First-principles data

crystal	space group	method	result
rhombohedral LaBiTi₂O₆	R32	RPBE	cell volume (hexagonal axes, Z = 3) 384.2 Å³; volume per atom 12.81 Å³
monoclinic Bi₂Sb₂S₃Te₃	Cm	PBE+D3(BJ)	cell volume (20 atoms) 572.9 Å³; volume per atom 28.64 Å³
monoclinic C₈H₁₄Cu₂N₆O₅	C2/c	r2SCAN+rVV10	cell volume (Z = 4) 1232 Å³
tetragonal ordered In₀.₅Al₀.₅N	P4/mmm	DFT (PBEsol)	cell volume (4 atoms) 42.86 Å³
YZrCu	C2/m	r2SCAN meta-GGA	cell volume (12 atoms) 262.9 Å³; volume per atom 21.91 Å³
tetragonal ScNi₄Si₂	P4₂/mnm	r2SCAN meta-GGA	cell volume 174.6 Å³; number of atoms in the cell 14; volume per atom 12.47 Å³
triclinic BaGa₂SiS₆	P1	r2SCAN meta-GGA	cell volume (Z = 1) 232.7 Å³
diamond-cubic Ge	Fd3̄m	GFN1-xTB (tight binding)	cell volume 195.1 Å³; number of atoms in the cell 8
BaYLiSSe2	Cmcm	DFT (PBEsol)	cell volume 587.4 Å³; number of atoms in the cell 24
rhombohedral Pb₅S₂Se₂Te	R3m	AM05	cell volume (hexagonal axes) 850.7 Å³; number of formula units Z 3; volume per atom 28.36 Å³
trigonal Hf₂ZrC₂N	P3̄m1	DFT (PBE)	cell volume 75.02 Å³; number of formula units Z 1
tetragonal Ca₂MgIn₃Zn₆	I4mm	PET-OMAD-S (machine-learned potential)	cell volume (24 atoms) 488.7 Å³